Simulation summary

Crystal; Space group; System; Method; DOS within ~0.2 eV of EF [states/eV per atom]; Average electron speed at the Fermi level [10⁵ m/s]
AgLa2Y; P4mm; on the lattice of MgLa2Y; HSE; 1.121; 3.146